[r2SCAN+rVV10] Ru1 Te1 Th1 [P4/nmm, tetragonal]: conventional cell volume = 159.0 Å³, number of formula units Z = 2
[DFT (r2SCAN)] Ag2 Cu1 Y3 [P4/mmm, tetragonal]: conventional cell volume (6 atoms) = 136.8 Å³
[r2SCAN+U] Fe2 Hg1 Nb1 O6 [P-1, triclinic]: conventional cell volume = 335.6 Å³, number of atoms in the cell = 20
[DFT (r2SCAN)] Pb7 S6 Se1 [R-3, rhombohedral]: conventional cell volume (hexagonal axes, 42 atoms) = 1136 Å³
[DFT (r2SCAN)] hafnium nitride (HfN) [P-6m2, hexagonal]: conventional cell volume (Z = 1) = 23.94 Å³, volume per atom = 11.97 Å³
[r2SCAN+rVV10] As1 Na1 Sn1 [P6₃mc, hexagonal]: conventional cell volume (Z = 2) = 163.3 Å³
[r2SCAN+U+rVV10] KHg2MnCl8 [P-1]: conventional cell volume (Z = 1) = 305.2 Å³
[PET-OMAD-S (machine-learned potential)] Pt2PdAu3 [P-3m1]: conventional cell volume = 189.8 Å³, number of atoms in the cell = 12
[DFT (r2SCAN)] tungsten sulfoselenide (WSeS) [R3m, rhombohedral]: conventional cell volume (hexagonal axes) = 183.0 Å³, number of formula units Z = 3
[DFT (r2SCAN)] Ag1 Mo2 O8 Tm1 [P2/c, monoclinic]: conventional cell volume (24 atoms) = 297.8 Å³
[DFT (PBEsol)] ordered BaSbAs₁.₅P₀.₅ [P1, triclinic]: conventional cell volume (8 atoms) = 224.7 Å³
[DFT (r2SCAN)] Al1 Ba1 Ge1 In2 [Imm2, orthorhombic]: conventional cell volume = 268.6 Å³, number of atoms in the cell = 10, volume per atom = 26.86 Å³
[SevenNet-0 (machine-learned potential)] Pb2SnZr3O9 [P-3m1]: conventional cell volume (Z = 1) = 225.2 Å³
[DFT (r2SCAN)] Cr4 V3 [R-3, rhombohedral]: conventional cell volume (hexagonal axes) = 503.2 Å³, number of formula units Z = 6, volume per atom = 11.98 Å³
[DFT (PBEsol)] Y1 Zn2 Zr1 [Amm2, orthorhombic]: conventional cell volume = 159.8 Å³, number of atoms in the cell = 8
[PET-OMat-S (machine-learned potential)] Al1 Fe1 Ir1 Nb1 [F-43m, cubic]: conventional cell volume = 231.5 Å³, number of formula units Z = 4, volume per atom = 14.47 Å³